Calculated properties

When Ru$_{2}$Ca$_{2}$Si$_{2}$B [C2/m] is calculated with DFT-r2SCAN, the states at the Fermi level per eV per atom of its element (Ca 3d) is 0.23, the states at the Fermi level per eV per atom of its element (Ru 4d) is 0.46, the states at the Fermi level per eV per atom of its element (Si 3p) is 0.20 and the states at the Fermi level per eV per atom of its element (B 2p) is 0.13.